First-principles data

| Crystal | Space group | Method | Result |
|---|---|---|---|
| Cu$_2$CdSiTeSe$_3$ | Cm, #8 | r²SCAN | minimum silicon–selenium bond distance d$_{min}$ 2.31 angstrom; minimum copper–selenium bond distance d$_{min}$ 2.42 angstrom; minimum silicon–tellurium bond distance d$_{min}$ 2.52 angstrom; minimum cadmium–selenium bond distance d$_{min}$ 2.66 angstrom |
| Ba$_2$AgGe$_2$Si | Fmmm, #69 | r²SCAN | minimum germanium–silicon bond distance d$_{min}$ 2.44 angstrom; minimum silver–silicon bond distance d$_{min}$ 2.54 angstrom; minimum barium–silicon bond distance d$_{min}$ 3.47 angstrom; minimum barium–silver bond distance d$_{min}$ 3.52 angstrom |
| CaNp$_4$O$_{12}$ | C2/m, #12 | r2SCAN+U | minimum neptunium–oxygen bond distance d$_{min}$ 1.92 angstrom; minimum calcium–oxygen bond distance d$_{min}$ 2.41 angstrom |
| Co$_2$Sn$_{13}$ | P$\bar{1}$, #2 | r²SCAN | minimum cobalt–tin bond distance d$_{min}$ 2.40 angstrom; shortest Sn–Sn distance 2.88 angstrom |
| La$_2$MgRh$_4$As$_3$ | P$\bar{4}$m2, #115 | r²SCAN | minimum rhodium–arsenic bond distance d$_{min}$ 2.43 angstrom; minimum magnesium–rhodium bond distance d$_{min}$ 2.61 angstrom; minimum lanthanum–rhodium bond distance d$_{min}$ 3.15 angstrom |
| YAlSe$_3$ | Pm, #6 | r2SCAN+rVV10 | minimum aluminum–selenium bond distance d$_{min}$ 2.32 angstrom; minimum yttrium–selenium bond distance d$_{min}$ 2.80 angstrom |
| Ta$_2$Nb$_5$Au | I4/mmm, #139 | r²SCAN | minimum niobium–gold bond distance d$_{min}$ 2.85 angstrom; shortest Nb–Nb distance 2.85 angstrom; minimum tantalum–niobium bond distance d$_{min}$ 2.85 angstrom |
| Cu$_7$Ag | R$\bar{3}$m, #166 | r²SCAN | shortest Cu–Cu distance 2.51 angstrom; shortest Ag–Ag distance 2.61 angstrom |
| Zr$_2$CrRh | P4/mmm, #123 | r²SCAN | minimum zirconium–rhodium bond distance d$_{min}$ 2.83 angstrom; minimum zirconium–chromium bond distance d$_{min}$ 2.84 angstrom |
| Ba3In3Sn | C2/m | r²SCAN | minimum indium–tin bond distance d$_{min}$ 2.99 angstrom; shortest In–In distance 3.12 angstrom; minimum barium–tin bond distance d$_{min}$ 3.57 angstrom; minimum barium–indium bond distance d$_{min}$ 3.62 angstrom |
| V$_6$Al$_2$C | Immm, #71 | r²SCAN | minimum vanadium–carbon bond distance d$_{min}$ 1.97 angstrom; minimum vanadium–aluminum bond distance d$_{min}$ 2.66 angstrom |
| CuTaO$_3$ | C2/m, #12 | r²SCAN | minimum copper–oxygen bond distance d$_{min}$ 1.79 angstrom; minimum tantalum–oxygen bond distance d$_{min}$ 1.80 angstrom |
| La$_2$SeF$_4$ | R$\bar{3}$m, #166 | r²SCAN | minimum lanthanum–fluorine bond distance d$_{min}$ 2.42 angstrom; minimum lanthanum–selenium bond distance d$_{min}$ 3.21 angstrom |
| Cs$_2$CePmS$_4$ | P2/m, #10 | r2SCAN+rVV10 | minimum promethium–sulfur bond distance d$_{min}$ 2.84 angstrom; minimum cerium–sulfur bond distance d$_{min}$ 2.87 angstrom; minimum cesium–sulfur bond distance d$_{min}$ 3.48 angstrom |
| Tl4US4 | C2/m | r2SCAN+rVV10 | minimum uranium–sulfur bond distance d$_{min}$ 2.67 angstrom; minimum thallium–sulfur bond distance d$_{min}$ 2.88 angstrom |
| Ta$_2$Cu | I4/mcm, #140 | r²SCAN | shortest Cu–Cu distance 2.40 angstrom; minimum tantalum–copper bond distance d$_{min}$ 2.66 angstrom |
| AgAuSbTe$_3$ | P2$_1$/m, #11 | r2SCAN+rVV10 | minimum gold–tellurium bond distance d$_{min}$ 2.68 angstrom; minimum silver–tellurium bond distance d$_{min}$ 2.82 angstrom; minimum antimony–tellurium bond distance d$_{min}$ 2.90 angstrom |
| C$_{13}$H$_{18}$N$_6$O | P$\bar{1}$, #2 | r2SCAN+rVV10 | minimum hydrogen–oxygen bond distance d$_{min}$ 0.99 angstrom; minimum carbon–hydrogen bond distance d$_{min}$ 1.08 angstrom; minimum carbon–nitrogen bond distance d$_{min}$ 1.27 angstrom |
| La$_3$IrGa$_3$Sn$_2$ | P$\bar{6}$2m, #189 | r²SCAN | minimum iridium–gallium bond distance d$_{min}$ 2.76 angstrom; minimum lanthanum–iridium bond distance d$_{min}$ 2.93 angstrom; minimum gallium–tin bond distance d$_{min}$ 3.09 angstrom |
| NbPt$_2$Cu | Pmmn, #59 | r²SCAN | minimum niobium–platinum bond distance d$_{min}$ 2.66 angstrom; minimum platinum–copper bond distance d$_{min}$ 2.73 angstrom |
| RaFeAtO6 | P312 | r2SCAN+U | minimum astatine–oxygen bond distance d$_{min}$ 2.00 angstrom; minimum iron–oxygen bond distance d$_{min}$ 2.04 angstrom; minimum radium–oxygen bond distance d$_{min}$ 2.79 angstrom |
| K$_2$PtSe$_2$ | Immm, #71 | r2SCAN+rVV10 | minimum platinum–selenium bond distance d$_{min}$ 2.49 angstrom; minimum potassium–selenium bond distance d$_{min}$ 3.32 angstrom |
| Na$_2$AgAuTe$_2$ | P$\bar{6}$m2, #187 | r2SCAN+rVV10 | minimum silver–tellurium bond distance d$_{min}$ 2.71 angstrom; minimum gold–tellurium bond distance d$_{min}$ 2.71 angstrom; minimum sodium–silver bond distance d$_{min}$ 3.38 angstrom |
| Na2HoMoO4(PO4) | Ibca, No. 73 | r²SCAN | minimum phosphorus–oxygen bond distance d$_{min}$ 1.53 angstrom; minimum molybdenum–oxygen bond distance d$_{min}$ 1.75 angstrom; minimum holmium–oxygen bond distance d$_{min}$ 2.26 angstrom; minimum sodium–oxygen bond distance d$_{min}$ 2.27 angstrom |
| Cu4Au4Ga | I4/mmm | r²SCAN | shortest Cu–Cu distance 2.54 angstrom; minimum gold–gallium bond distance d$_{min}$ 2.68 angstrom |
| Ca$_3$ScPt$_4$ | P4/mmm, #123 | r²SCAN | minimum scandium–platinum bond distance d$_{min}$ 2.81 angstrom; minimum calcium–platinum bond distance d$_{min}$ 2.96 angstrom |
| YGe2NbO8 | I-4m2 | r²SCAN | minimum germanium–oxygen bond distance d$_{min}$ 1.74 angstrom; minimum niobium–oxygen bond distance d$_{min}$ 2.09 angstrom; minimum yttrium–oxygen bond distance d$_{min}$ 2.22 angstrom |
| NaBaHgAs | F-43m | r2SCAN+rVV10 | minimum barium–arsenic bond distance d$_{min}$ 3.34 angstrom; minimum sodium–mercury bond distance d$_{min}$ 3.34 angstrom |
| ScRh$_2$In | P4/mmm, #123 | r²SCAN | minimum rhodium–indium bond distance d$_{min}$ 2.77 angstrom; minimum scandium–rhodium bond distance d$_{min}$ 2.77 angstrom |
| IrSbS | Pca2$_1$, #29 | r²SCAN | minimum iridium–sulfur bond distance d$_{min}$ 2.44 angstrom; minimum antimony–sulfur bond distance d$_{min}$ 2.50 angstrom |
| ZrPdCuIn | F$\bar{4}$3m, #216 | r²SCAN | minimum palladium–indium bond distance d$_{min}$ 2.81 angstrom; minimum zirconium–copper bond distance d$_{min}$ 2.81 angstrom |
| Rb$_2$GeTe$_2$Se | C2/m, #12 | r2SCAN+rVV10 | minimum germanium–selenium bond distance d$_{min}$ 2.45 angstrom; minimum germanium–tellurium bond distance d$_{min}$ 2.52 angstrom; minimum rubidium–tellurium bond distance d$_{min}$ 3.55 angstrom |